Computed values

formula, space group, case, theory, remark, result, measured
Pd12Sn3Ge, P4/mmm, 119Sn Mössbauer spectrum, r²SCAN, -, ⟨δ⟩ relative to CaSnO3 or SnO2 1.71 mm/s, -
trigonal lanthanum aluminum germanide LaAl2Ge2, #164, -, r²SCAN, -, superconducting critical temperature Tc at μ* = 0.10 0.43 K; superconducting critical temperature Tc at μ* = 0.16 0.00 K, -
rhombohedral cadmium metastannate (CdSnO3), #148, on the lattice of MgSnO3, PET-MAD-S 1.6 (machine-learned potential), -, bulk modulus B 250 GPa, unstrained CdSnO3 (phase not stated): bulk modulus 185 GPa
monoclinic thallium plutonium chloride Tl4PuCl7, #12, -, r²SCAN+rVV10, -, size of the spin moment per plutonium atom with spin-orbit interaction included 4.50 μ_B, -
Y2IrPtAl4, Amm2, -, r²SCAN, "metallic, and in good metals electrons carry most of the heat", B/G 1.89; longitudinal speed of sound 4.88 km s⁻¹; transverse wave speed cT 2.72 km s⁻¹; average acoustic velocity 3.03 km s⁻¹; characteristic Debye temperature Θ 337 K; amorphous limit of the lattice thermal conductivity 0.80 W m⁻¹ K⁻¹, -
orthorhombic Ba5OP2S, #36, -, r²SCAN+rVV10, -, ΔEf -1.85 eV atom⁻¹, -
SrThV2O8, I-4, temperature: 300, HSE06, -, "BTE-calculated κ_latt in the direction of easiest heat flow at 300 K (DFT-HSE06) 3.53 W m⁻¹ K⁻¹; average isotopically pure lattice thermal conductivity at 300 K (BTE, HSE06) 3.23 W m⁻¹ K⁻¹; 4-phonon scattering normalised by total scattering for heat-transporting modes at 300 K (phonon Boltzmann equation, HSE06 hybrid DFT) 4.1 %; MFP below which phonons contribute 50% of κ_lat at 300 K (HSE06, BTE) 21.8 nm; 300 K lattice thermal conductivity (LTC) along a from the Peierls–Boltzmann equation using HSE06 3.53 W m⁻¹ K⁻¹; lattice thermal conductivity along the b axis at 300 K from the Boltzmann transport equation with HSE06 3.53 W m⁻¹ K⁻¹", -
MgZn2Te3, Cc, "Zn on Te's site, site 4a at 0.37 0.24 0.63", HSE06, -, E(2-/-) - E_VBM 2.13 eV; E_CBM - E(2-/-) 0.46 eV, -
hexagonal hafnium gallium boride Hf5Ga3B, #193, -, r²SCAN, -, plasma energy ħω_p 2.84 eV; r.m.s. Fermi speed 3.33 ×10⁵ m/s; ρ0 × λ 21.6 ×10⁻¹⁶ Ω m²; minimum plasma energy ħω_p 1.67 eV; maximum Drude plasma frequency 4.31 eV; ρλ product along the best axis 10.1 ×10⁻¹⁶ Ω m², -
tetragonal Cu3Ga3Se8Si, #81, -, r²SCAN, signs depend on the cell's orientation, piezoelectric strain constant d14 -0.2 pC/N; piezoelectric strain constant d15 0.1 pC/N; piezoelectric strain constant d31 0.5 pC/N; piezoelectric strain constant d36 -1.1 pC/N, -
"film of Al(100) on orthorhombic SrZrO3(001), coincidence cell 4", -, -, r²SCAN+rVV10, -, shortest interatomic distance across the interface 1.81 Å; interfacial dipole 2.05 eV, -
LiCoSe2, P-3m1, -, r²SCAN, -, Co–Se nearest-neighbor distance 2.41 Å; Li–Se nearest-neighbor distance 2.71 Å, -
tetragonal Ni6RuPt intermetallic, #123, -, r²SCAN, -, elastic shear modulus 95.3 GPa; Young modulus 250 GPa; negative ratio of transverse to axial strain 0.31; density ρ 11.4 g/cm³; bulk modulus −V(∂P/∂V) 220 GPa; universal anisotropy index (5G_V/GR + KV/KR − 6) 0.73, -
monoclinic rubidium lanthanum protactinium selenide Rb2La2PaSe6, #12, -, r²SCAN+rVV10, -, electron effective mass along b 2.7 m₀; electron effective mass me* at 3° from a 3.0 m₀; electron effective mass at 3° from the normal to the ab plane 15 m₀, -
film of CoSi(110) on Cu2SnS3(010), -, -, r²SCAN+rVV10, this method failed a lab check: work of separation, work of interfacial separation 1.48 J m⁻², -
monoclinic rubidium sodium thallium bromide Rb2NaTl3Br6, #12, -, r²SCAN+rVV10, -, splitting of the top two valence bands 0.00 eV, -